When Mg<sub>6</sub>PdBi<sub>2</sub> [P-62m, no. 189] is calculated with r2SCAN, the magnitude of the Bi quadrupole coupling constant is 77.1 MHz and the Bi NQR frequency ν<sub>NQR</sub> (highest line) is 12.9 MHz.

When a Sb vacancy in ordered Ga<sub>0.5</sub>Al<sub>0.5</sub>Sb [P-4m2, no. 115] is calculated with r2SCAN+rVV10 with HSE06 band edges, the E<sub>ZPL</sub> (hole capture, initial charge -1) is 0.60 eV, the reorganization energy for hole capture by the q = -1 defect is 0.30 eV, the mean phonon energy E<sub>ph</sub> for capture of a hole by the -1 charge state is 10 meV, the lower limit of the Huang-Rhys parameter for hole capture at q = -1 is 29.4, the ΔE<sub>b</sub> (classical, nonradiative hole capture, q = -1) is 0.07 eV and the emission maximum assuming radiative hole capture by a center of charge -1 is 0.30 eV.

We ran r2SCAN on ordered ScIrGe<sub>0.5</sub>Si<sub>0.5</sub> [Pmc2<sub>1</sub>, no. 26] and found that its net magnetization is 0.00 μB per atom.

When K<sub>2</sub>MgV<sub>2</sub>O<sub>7</sub> [P4<sub>2</sub>/mnm, no. 136] is calculated with r2SCAN, the electron effective mass is 32.00 m₀.

We ran r2SCAN on MnPt<sub>5</sub>Zn<sub>6</sub> [Cmmm, no. 65] and found that its resistivity–mean free path product along the worst axis is 25.3 ×10⁻¹⁶ Ω m².

We ran r2SCAN on Mg3PtGa3Si2 [P-62m] and found that its unscreened Drude plasma energy is 4.55 eV, its minimum principal-axis bare plasma energy ħω_p,min is 4.10 eV, its lowest plasmon excitation energy is 15.68 eV, its solar energy absorption of an opaque layer is 42 %, its visible light transmittance of a 10 nm film is 13 % and its spectral extent of optical hyperbolicity is 0.00 eV.

When Mg<sub>2</sub>AlSbN<sub>4</sub> [Pmn2<sub>1</sub>, no. 31] is calculated with HSE06, the computed smallest valence-to-conduction band separation at the same k-point is 3.16 eV, the computed electronic band gap E<sub>g</sub> with SOC included is 3.15 eV, the density is 4.22 g cm⁻³ and the formation energy with respect to competing phases is 31 meV atom⁻¹.

When Mn<sub>3</sub>GaVSe<sub>8</sub> [R3m, no. 160] (300 K) is calculated with r2SCAN, the third- to second-order force ratio F<sub>3</sub>/F<sub>2</sub> in percent at classical thermal displacements is 22, the percentage contribution of four-phonon processes to the scattering of heat-carrying phonons is 5 and the percentage contribution of tunneling to thermal conductivity is 10.

We ran r2SCAN+rVV10 on C<sub>14</sub>H<sub>15</sub>FO<sub>3</sub>S [P-1, no. 2] and found that its electron effective mass at 8° from the normal to the ac plane is 9.8 m₀ and its effective mass of electrons at an angle of 8° to the crystallographic a axis is 40 m₀.

We ran the bands' velocities (r2SCAN, with PBEsol's spin-orbit correction) on Ta<sub>2</sub>VRe<sub>2</sub> [Cmcm, no. 63] and found that its r²SCAN intraband plasma frequency with spin-orbit coupling correction, if any is 4.48 eV.

When Ni2Pd4Cu3In3 [P3m1] is calculated with PET-OMat-S (machine-learned potential), the volume is 15.1 Å³/atom.

When ZrCoNiSn [F-43m] is calculated with r2SCAN, the ε<sub>2</sub>^inter(0.5 eV) is 41, the ε<sub>2</sub>^inter(0.75 eV) is 38, the ε<sub>2</sub>^inter(1 eV) is 58, the ε<sub>2</sub>^inter(1.25 eV) is 23, the ε<sub>2</sub>^inter(1.5 eV) is 17 and the ε<sub>2</sub>^inter(2 eV) is 15.

When CuAu<sub>4</sub>Ga [Cmmm, no. 65] is calculated with r2SCAN, the volume is 16.1 Å³/atom.

When Bi<sub>2</sub>Ge<sub>3</sub>Se<sub>6</sub> [R3m, no. 160] (300 K) is calculated with r2SCAN+rVV10, the third- to second-order force ratio F<sub>3</sub>/F<sub>2</sub> in percent at classical thermal displacements is 20, the percentage contribution of four-phonon processes to the scattering of heat-carrying phonons is 8 and the percentage contribution of tunneling to thermal conductivity is 11.

When a Se vacancy in Ba<sub>3</sub>InSe<sub>4</sub>Br [I4/mcm, no. 140] is calculated with DD-RSH-CAM, the trap level E<sub>t</sub> − E<sub>v</sub> (2+/0) is 1.78 eV and the trap depth E<sub>c</sub> − E<sub>t</sub> (2+/0) is 1.95 eV.

When La2VPt3Ge4 [P-4m2] is calculated with r2SCAN, the C11 is 199 GPa, the C12 is 77.0 GPa, the C13 is 103 GPa, the C33 is 181 GPa, the C44 is 65.8 GPa and the C66 is 45.7 GPa.

We ran r2SCAN on Rb<sub>4</sub>AcNp<sub>3</sub>O<sub>12</sub> [Im-3m, no. 229] and found that its net magnetization is 0.00 μB per atom.

When NdRe<sub>2</sub> [P6<sub>3</sub>/mmc, no. 194] is calculated with r2SCAN (remark: 4f levels left out), the computed electronic band gap E<sub>g</sub> with SOC included is 0.00 eV.

We ran r2SCAN on Ca<sub>3</sub>Ir [Pnma, no. 62] and found that its ⟨V<sub>Bader</sub>⟩(Ca) is 18.7 Å³ and its ⟨V<sub>Bader</sub>⟩(Ir) is 58.9 Å³.

When Sr(111) on top of V<sub>2</sub>C(111) (ζ-Fe2N type) is calculated with r2SCAN+rVV10, the work of separation W<sub>sep</sub> is 1.83 J/m^2, the metal–substrate work of adhesion W<sub>a</sub> (not exceeding 2σ_metal) is 0.86 J/m^2, the Young's contact angle is 0 ° and the interfacial separation is 1.63 Å.

We ran r2SCAN on a neutral P vacancy in ordered In<sub>0.5</sub>Al<sub>0.5</sub>P [I-42d, no. 122] (under phosphorus-rich conditions) and found that its formation energy E<sub>f</sub> is 3.78 eV.

We ran r2SCAN+rVV10 with HSE06 band edges on orthorhombic TiSi(001) on a cubic KBr(110) substrate (remark: this method failed a lab check: a barrier's change between two metals on one substrate) and found that its Schottky barrier height for electrons is 1.36 eV and its Schottky barrier height for holes is 4.15 eV.

We ran r2SCAN on Ba2Ag3Al5 [Ibam] and found that its position of the reflectivity dip is 440 nm and its R<sub>min</sub> at the reflectivity dip is 48 %.

When YPtAuZn [R3m, no. 160] is calculated with r2SCAN, the ε<sub>2</sub>^inter(0.5 eV) is 69, the ε<sub>2</sub>^inter(0.75 eV) is 45, the ε<sub>2</sub>^inter(1 eV) is 26, the ε<sub>2</sub>^inter(1.25 eV) is 18, the ε<sub>2</sub>^inter(1.5 eV) is 15 and the ε<sub>2</sub>^inter(2 eV) is 11.